Calculations on trigonal Au$_{6}$CuPdIn$_{2}$ (P3m1, no. 156) (1 + 1 superlattice) with PBEsol+DMFT yield an electronic specific-heat coefficient γ of 7.80 mJ/(mol K²).

Calculations on orthorhombic TlNiO$_{3}$ (Pnma, no. 62) with r2SCAN yield a formation energy relative to the convex hull of 33 meV/atom, an energy of cohesion of 3.95 eV per atom, a total DOS at the Fermi energy of 0.12 per eV per atom, a Sommerfeld constant without mass enhancement of 1.45 mJ/(mol K²), a D$_{calc}$ of 9.74 g/cm^3 and a ΔH$_{f}$ (incl. SOC) of -0.874 eV per atom.

Calculations on tetragonal La$_{3}$NbPd$_{12}$ (P4/mmm, no. 123) with r2SCAN yield a formation energy relative to the convex hull of 19 meV/atom, an energy of cohesion of 4.92 eV per atom, a total DOS at the Fermi energy of 0.16 per eV per atom, a Sommerfeld constant without mass enhancement of 6.1 mJ/(mol K²) and a D$_{calc}$ of 10.48 g/cm^3.

With r²SCAN, quasi-harmonic to first order, at constant pressure, with the electrons' part, if any, we obtain for monoclinic LiNb$_{3}$O$_{8}$ (P2$_{1}$/c, no. 14) a r2SCAN isobaric heat capacity at 300 K of 228 J/(mol K).

With r2SCAN, we obtain for tetragonal BaAu$_{2}$Si$_{2}$ (I4/mmm, no. 139) a formation energy relative to the convex hull of 59 meV/atom, an energy of cohesion of 4.11 eV per atom, a total DOS at the Fermi energy of 0.36 per eV per atom, a Sommerfeld constant without mass enhancement of 4.25 mJ/(mol K²), a D$_{calc}$ of 9.16 g/cm^3 and a ΔH$_{f}$ (incl. SOC) of -0.482 eV per atom.

With r2SCAN, we obtain for Ba2SmReO6 (Fm-3m) a formation energy relative to the convex hull of 0.0 meV/atom, a total DOS at the Fermi energy of 0.40 per eV per atom, a Sommerfeld constant without mass enhancement of 9.5 mJ/(mol K²), a D$_{calc}$ of 7.70 g/cm^3, a non-4f contribution to the total magnetic moment of 0.00 μB per formula unit and a ΔH$_{f}$ (incl. SOC) of -2.854 eV per atom.

With PBEsol+DMFT, we obtain for Fe6Al2N (P4/mmm) an electronic specific-heat coefficient γ of 143.01 mJ/(mol K²).

With r2SCAN, we obtain for rhombohedral Mg$_{4}$InGa$_{2}$ (R-3m, no. 166) a formation energy relative to the convex hull of 79 meV/atom, an energy of cohesion of 2.21 eV per atom, a total DOS at the Fermi energy of 0.28 per eV per atom, a Sommerfeld constant without mass enhancement of 4.62 mJ/(mol K²) and a D$_{calc}$ of 3.89 g/cm^3.

With r2SCAN, we obtain for orthorhombic BaSr$_{2}$Au$_{4}$ (Immm, no. 71) a formation energy relative to the convex hull of 0.0 meV/atom, an energy of cohesion of 3.59 eV per atom, a total DOS at the Fermi energy of 0.43 per eV per atom, a Sommerfeld constant without mass enhancement of 7.07 mJ/(mol K²), a D$_{calc}$ of 8.96 g/cm^3 and a ΔH$_{f}$ (incl. SOC) of -0.815 eV per atom.

Calculations on tetragonal Ba$_{2}$InMoO$_{6}$ (I4/mmm, no. 139) with r²SCAN+U yield a constant-volume heat capacity (Cv, 50 K) of 46 J/(mol K), a constant-volume heat capacity (Cv, 100 K) of 110 J/(mol K), a constant-volume heat capacity (Cv, 200 K) of 177 J/(mol K), a constant-volume heat capacity (Cv, 298 K) of 207 J/(mol K), a constant-volume heat capacity (Cv, 600 K) of 237 J/(mol K) and a constant-volume heat capacity (Cv, 1000 K) of 245 J/(mol K).

With r2SCAN, we obtain for orthorhombic YScS (Pmmn, no. 59) a formation energy relative to the convex hull of 106 meV/atom, an energy of cohesion of 5.10 eV per atom, a total DOS at the Fermi energy of 0.62 per eV per atom, a Sommerfeld constant without mass enhancement of 4.35 mJ/(mol K²) and a D$_{calc}$ of 3.92 g/cm^3.

Calculations on YGa2Sb (P4/mmm) with r2SCAN yield a formation energy relative to the convex hull of 192 meV/atom, an energy of cohesion of 3.60 eV per atom, a total DOS at the Fermi energy of 0.28 per eV per atom, a Sommerfeld constant without mass enhancement of 2.64 mJ/(mol K²), a D$_{calc}$ of 6.62 g/cm^3 and a ΔH$_{f}$ (incl. SOC) of -0.513 eV per atom.

Calculations on MnCoIr2 (I-4m2) with r2SCAN yield a formation energy relative to the convex hull of 119 meV/atom, an energy of cohesion of 5.68 eV per atom, a total DOS at the Fermi energy of 0.98 per eV per atom, a Sommerfeld constant without mass enhancement of 9.20 mJ/(mol K²), a D$_{calc}$ of 15.69 g/cm^3 and a ΔH$_{f}$ (incl. SOC) of -0.134 eV per atom.

With r2SCAN, we obtain for tetragonal Sr$_{2}$MgIn$_{12}$ (P4/nbm, no. 125) a formation energy relative to the convex hull of 19 meV/atom, an energy of cohesion of 2.55 eV per atom, a total DOS at the Fermi energy of 0.21 per eV per atom, a Sommerfeld constant without mass enhancement of 7.5 mJ/(mol K²) and a D$_{calc}$ of 6.17 g/cm^3.

With r2SCAN, we obtain for orthorhombic La$_{5}$Ru$_{2}$Pt$_{2}$ (Cmce, no. 64) a formation energy relative to the convex hull of 66 meV/atom, an energy of cohesion of 5.51 eV per atom, a total DOS at the Fermi energy of 0.68 per eV per atom, a Sommerfeld constant without mass enhancement of 14.49 mJ/(mol K²), a D$_{calc}$ of 9.32 g/cm^3 and a ΔH$_{f}$ (incl. SOC) of -0.638 eV per atom.

Calculations on ZrCrFe (Amm2) with r2SCAN yield a formation energy relative to the convex hull of 122 meV/atom, an energy of cohesion of 4.59 eV per atom, a total DOS at the Fermi energy of 0.85 per eV per atom, a Sommerfeld constant without mass enhancement of 6.00 mJ/(mol K²) and a D$_{calc}$ of 7.01 g/cm^3.

Calculations on tetragonal TaMn$_{2}$Pt (P4/mmm, no. 123) with r2SCAN yield a formation energy relative to the convex hull of 98 meV/atom, an energy of cohesion of 5.40 eV per atom, a total DOS at the Fermi energy of 0.48 per eV per atom, a Sommerfeld constant without mass enhancement of 4.48 mJ/(mol K²), a D$_{calc}$ of 13.75 g/cm^3 and a ΔH$_{f}$ (incl. SOC) of -0.379 eV per atom.

Calculations on hexagonal Y$_{3}$Rh$_{2}$ZnIn$_{3}$ (P-62m, no. 189) with PBEsol+DMFT yield an electronic specific-heat coefficient γ of 11.790 mJ/(mol K²).

With r2SCAN, we obtain for rhombohedral Ti$_{3}$Fe$_{8}$Sn (R3m, no. 160) a formation energy relative to the convex hull of 0.0 meV/atom, an energy of cohesion of 4.73 eV per atom, a total DOS at the Fermi energy of 0.54 per eV per atom, a Sommerfeld constant without mass enhancement of 15.2 mJ/(mol K²), a D$_{calc}$ of 7.21 g/cm^3 and a ΔH$_{f}$ (incl. SOC) of -0.174 eV per atom.

With r²SCAN+rVV10, we obtain for Mg3Sb2 (P-3m1) a phonon entropy at 50 K of 24.5 J/(mol K), a phonon entropy at 100 K of 68.0 J/(mol K), a phonon entropy at 200 K of 136.5 J/(mol K), a phonon entropy at 298 K of 182.5 J/(mol K), a phonon entropy at 600 K of 267.0 J/(mol K) and a phonon entropy at 1000 K of 330.0 J/(mol K). Experiment gives it a standard entropy of 136.6 J/(mol K) (hexagonal, 298 K).

With r2SCAN, we obtain for amorphous W51Y20Pd17Al12 (remark: a learned potential made the glass; the alloy has partly unmixed) a vibrational entropy at 300 K of 4.57 k_B per atom and a ZPE of 26.8 meV/atom.

With r2SCAN, we obtain for hexagonal Zr$_{4}$AlC$_{2}$Sb (P-6m2, no. 187) a formation energy relative to the convex hull of 64 meV/atom, an energy of cohesion of 6.33 eV per atom, a total DOS at the Fermi energy of 0.33 per eV per atom, a Sommerfeld constant without mass enhancement of 6.16 mJ/(mol K²), a D$_{calc}$ of 6.31 g/cm^3 and a ΔH$_{f}$ (incl. SOC) of -0.815 eV per atom.

With r2SCAN, we obtain for orthorhombic Ba$_{4}$Ir$_{3}$O$_{10}$ (Cmce, no. 64) a formation energy relative to the convex hull of 0.0 meV/atom, an energy of cohesion of 5.38 eV per atom, a total DOS at the Fermi energy of 0.07 per eV per atom, a Sommerfeld constant without mass enhancement of 2.7 mJ/(mol K²), a D$_{calc}$ of 8.41 g/cm^3 and a ΔH$_{f}$ (incl. SOC) of -1.986 eV per atom. As measured, Ba4Ir3O10 (P21/c) has a Sommerfeld coefficient of 17 mJ/(mol K²) (insulator, linear term from 0.2 to 2.5 K).

With r2SCAN, we obtain for monoclinic CaMnCoAs$_{2}$ (Cm, no. 8) a formation energy relative to the convex hull of 85 meV/atom, an energy of cohesion of 3.83 eV per atom, a total DOS at the Fermi energy of 0.32 per eV per atom, a Sommerfeld constant without mass enhancement of 3.80 mJ/(mol K²) and a D$_{calc}$ of 5.02 g/cm^3.